formula & symmetry & method & cell volume V (hexagonal axes) [Å³] & number of formula units Z & volume per atom [Å³] \\
\hline
Hf$_{2}$PdNiSi$_{2}$ & R3m & MACE-MPA-0 (machine-learned potential) & 310.4 & 3 & 17.24 \\